First-principles data

triclinic Cl3 Mg2 S2 (P-1, triclinic) / r2SCAN / volume of the unit cell 746.5 Å³ / number of atoms in the cell 28
orthorhombic Cs1 N1 O2 (Imm2, orthorhombic) / LDA / volume of the unit cell (8 atoms) 182.4 Å³ / volume per atom 22.80 Å³
rhombohedral H1 La1 O4 Se1 Y2 (R-3m, rhombohedral) / r2SCAN+rVV10 / volume of the conventional unit cell (hexagonal axes) 843.5 Å³ / number of formula units Z 6 / volume per atom 15.62 Å³
cubic Ag2O (Pn-3m) / PBEsol / volume of the unit cell (6 atoms) 104.9 Å³ / volume per atom 17.48 Å³